Computed values

| compound | symmetry | theory | result |
|---|---|---|---|
| Sr3Ca3As4Bi2 | P-62m | PET-OMAD-S+D3(BJ) (machine-learned potential) | unit cell volume (12 atoms) 348.1 Å³ |
| Ta3SrBa3NaO12 | R-3m | r2SCAN+rVV10 | unit cell volume (hexagonal axes) 831.4 Å³; number of formula units Z 3 |
| HgMgNa2P | P4/nmm | r2SCAN+rVV10 | conventional cell volume (Z = 2) 239.9 Å³; volume per atom 23.99 Å³ |
| Zn3Ag | P-6m2 | PBE | cell volume (Z = 1) 62.33 Å³ |
| GeTi3O8 | P2/m | PBEsol | cell volume V 121.7 Å³; number of atoms in the cell 12 |
| Re4S5Se3 | P3m1 | PBE+D3(BJ) | unit cell volume 210.6 Å³; number of formula units Z 1 |
| β-NbH | - | PBEsol | unit-cell volume (Z = 4) 80.93 Å³ |
| Ag3AsSe3 | R3c | SevenNet-l3i5 (machine-learned potential) | unit-cell volume (hexagonal axes, 42 atoms) 1045 Å³; volume per atom 24.89 Å³ |